Formula & Space group & Method & Result \\
\hline
AgCu$_3$F$_6$ & No. 12 & r²SCAN+U & volume of the conventional unit cell 248.0 Å³; number of formula units Z 2 \\
NaCuH2S2 & Pccm & r2SCAN & cell volume V (Z = 2) 195.6 Å³ \\
GeSnO4 & P21/c & PBE & unit cell volume (12 atoms) 133.3 Å³ \\
Zn3WN4 & Pmc21 & MACE-MPA-0 (machine-learned potential) & conventional cell volume (Z = 2) 206.4 Å³ \\